Calculated properties

We ran Boltzmann equation in r2SCAN+rVV10 on the magnesium beryllium sulfide MgBe4S5 (I-4) (temperature: 300) and found that its mean lattice thermal conductivity in r2SCAN with dispersion forces at 300 K is 34.5 W/(m K), its lattice thermal conductivity in its worst direction at 300 K by the Boltzmann equation in r2SCAN is 33.89 W/(m K), its ratio of the best direction's lattice thermal conductivity to the worst's at 300 K by the Boltzmann equation in r2SCAN is 1.03, its mean width of the phonons, as a share of their frequency, at 300 K by the Boltzmann equation in r2SCAN is 0.53 % and its share of the lattice thermal conductivity that is tunnelling between modes at 300 K by the Boltzmann equation in r2SCAN is 0.60 %.